With r2SCAN, we obtain for TiV$_2$C$_3$ (P-3m1) a line resistivity at 8 nm linewidth and 300 K (square cross-section, r2SCAN) of 61.0 μΩ-cm.